First-principles data

Task: estimate the PET-OMat-S (machine-learned potential) result for WO3 (tungstia) (#60) (remark: doubtful).
Answer: conventional cell volume 458.7 Å³ and number of formula units Z 8

Task: estimate the DFT-LDA result for CdZrNi2In (Cmmm).
Answer: unit cell volume 322.6 Å³ and number of formula units Z 4

Task: estimate the GGA-PBEsol result for ZrHfN2 (#2).
Answer: unit-cell volume 92.54 Å³, number of formula units Z 2 and volume per atom 11.57 Å³

Task: estimate the MS2 result for hcp elemental lithium (#194).
Answer: unit cell volume 39.97 Å³ and number of atoms in the cell 2

Task: estimate the PET-OMat-S (machine-learned potential) result for Zn2SrSi2N (#69).
Answer: unit-cell volume (24 atoms) 425.2 Å³

Task: estimate the r2SCAN meta-GGA result for RbK4AuSb2 (R-3m).
Answer: volume of the conventional unit cell (hexagonal axes, 24 atoms) 897.6 Å³

Q: What does r2SCAN+rVV10 give for Au2BeO4 (#88)?
A: The unit cell volume (28 atoms) is 322.6 Å³.

Q: What does r2SCAN meta-GGA give for Nb2SrBa3O9 (#164)?
A: The unit cell volume (Z = 1) is 235.1 Å³ and the volume per atom is 15.67 Å³.

Task: estimate the BEEF-vdW result for Mn2B (dimanganese boride) (#140).
Answer: unit cell volume 105.4 Å³ and number of formula units Z 4

Q: What does GGA-PBE give for FeNbP (#62)?
A: The unit cell volume (12 atoms) is 153.4 Å³.

Task: estimate the r2SCAN+rVV10 result for ordered Sn0.75Ge0.25Se (#6).
Answer: unit cell volume (8 atoms) 210.8 Å³ and volume per atom 26.35 Å³

Task: estimate the r2SCAN+rVV10 result for NaCrI3 (Pnma).
Answer: unit cell volume (Z = 4) 628.0 Å³ and volume per atom 31.40 Å³

Task: estimate the vdW-DF-cx result for Nb3S2 (I4/mmm).
Answer: volume of the conventional unit cell 166.2 Å³ and number of formula units Z 2

Q: What does MACE-MPA-0 (machine-learned potential) give for ZnPd5 (#12)?
A: The cell volume V (12 atoms) is 182.6 Å³.

Q: What does rev-vdW-DF2 give for ScSb3Se4Te2 (#6)?
A: The unit-cell volume (Z = 1) is 289.6 Å³.

Task: estimate the r2SCAN+rVV10 result for SnRuTeO7 (P21/c).
Answer: volume of the conventional unit cell (Z = 4) 447.6 Å³

Q: What does GGA-PBEsol give for Bi2Ca5SrBaSiO6 (#63)?
A: The volume of the conventional unit cell is 1323 Å³ and the number of formula units Z is 4.

Task: estimate the r2SCAN meta-GGA result for Sc4FeZn (C2/c).
Answer: unit cell volume (24 atoms) 493.2 Å³

Q: What does GGA-PBEsol give for Y4PTeSe2 (#10)?
A: The unit cell volume is 192.9 Å³, the number of atoms in the cell is 8 and the volume per atom is 24.11 Å³.

Q: What does r2SCAN meta-GGA give for ordered KCuSe0.5Te0.5 (#187)?
A: The volume of the unit cell (6 atoms) is 158.7 Å³ and the volume per atom is 26.45 Å³.

Q: What does PET-OMat-S (machine-learned potential) give for Sn5S3Te2 (#139)?
A: The cell volume V is 564.6 Å³, the number of formula units Z is 2 and the volume per atom is 28.23 Å³.

Task: estimate the r2SCAN+D3(BJ) result for Sc2LiNaTe4 (#82).
Answer: conventional cell volume 567.6 Å³ and number of formula units Z 2

Q: What does GGA-PBE give for SnGaSr (#186)?
A: The volume of the unit cell is 176.9 Å³ and the number of formula units Z is 2.

Q: What does GGA-PBE give for monoclinic Cr3Se4?
A: The unit cell volume (14 atoms) is 280.0 Å³.

Task: estimate the GGA-PBEsol result for InScN2 (#123).
Answer: volume of the conventional unit cell 47.76 Å³ and number of formula units Z 1

Q: What does HSE06 hybrid DFT give for SnGa2Cu2 (#164)?
A: The cell volume is 88.73 Å³, the number of atoms in the cell is 5 and the volume per atom is 17.75 Å³.

Task: estimate the GGA-PBE result for Ca3BiVO7 (I4mm).
Answer: unit-cell volume 345.7 Å³ and number of formula units Z 2

Q: What does r2SCAN meta-GGA give for In2Tl2PtPd3Ba2 (#6)?
A: The volume of the conventional unit cell (Z = 1) is 252.7 Å³.

Task: estimate the rev-vdW-DF2 result for HfSnTe4 (P-3m1).
Answer: cell volume 196.4 Å³ and number of atoms in the cell 6

Task: estimate the r2SCAN meta-GGA result for GaCuCo (#10).
Answer: unit cell volume 140.4 Å³ and number of atoms in the cell 12

Q: What does r2SCAN+rVV10 give for SnGd2O5 (#8)?
A: The unit cell volume (64 atoms) is 886.4 Å³.

Task: estimate the HSE12 result for Mn8CrVTi6 (#139).
Answer: cell volume 394.7 Å³ and number of atoms in the cell 32